DFT results

When VWSi4 (space group Cmmm) is calculated with DFT-LDA, the density of states within about 0.2 eV of the Fermi energy is 0.326 states/eV per atom.
We ran r²SCAN on ScAuGe (space group #186) (remark: doubtful) and found that its density of states within about 0.2 eV of the Fermi energy is 0.135 states/eV per atom.
When β-Sn (space group I41/amd) (at 8 GPa) is calculated with PW91, the density of states within about 0.2 eV of the Fermi energy is 0.433 states/eV per atom, the average v<sub>F</sub> is 13.58 10⁵ m/s, the Drude plasma energy ħω_p averaged over directions is 9.532 eV, the ħω_p,ab is 9.780 eV, the c-axis Drude plasma frequency is 9.017 eV and the orientationally averaged ρλ figure of merit is 8.009 10⁻¹⁶ Ω m².
We ran r²SCAN on Li<sub>2</sub>CuSn (space group #216) and found that its density of states within about 0.2 eV of the Fermi energy is 0.252 states/eV per atom and its average v<sub>F</sub> is 10.22 10⁵ m/s.
We ran PW91 on MoAg (space group #51) and found that its density of states within about 0.2 eV of the Fermi energy is 0.878 states/eV per atom and its average v<sub>F</sub> is 3.705 10⁵ m/s.
We ran GGA-PBEsol on L10 AuCu (pressure: 3 GPa) and found that its density of states within about 0.2 eV of the Fermi energy is 0.303 states/eV per atom, its average v<sub>F</sub> is 10.69 10⁵ m/s, its isotropic shear modulus μ (Hill approximation) is 40.64 GPa, its Hill Young's modulus E<sub>H</sub> is 113.7 GPa, its elastic tensor component C<sub>11</sub> is 226.8 GPa and its elastic tensor component C<sub>12</sub> is 162.6 GPa. When AuCu (fcc, Fm-3m) at ambient pressure is measured, the Young's modulus is 102.97 GPa (polycrystal).
We ran GGA-PBE on niobium indium carbide (space group #194) (in the Nb<sub>2</sub>AlC lattice) and found that its density of states within about 0.2 eV of the Fermi energy is 0.414 states/eV per atom.
We ran GGA-PBEsol on cubic Laves phase LaPt<sub>2</sub> and found that its density of states within about 0.2 eV of the Fermi energy is 0.404 states/eV per atom, its isotropic shear modulus μ (Hill approximation) is 72.70 GPa, its Hill Young's modulus E<sub>H</sub> is 190.2 GPa, its elastic tensor component C<sub>11</sub> is 240.6 GPa, its elastic tensor component C<sub>12</sub> is 128.2 GPa and its elastic tensor component C<sub>44</sub> is 86.36 GPa.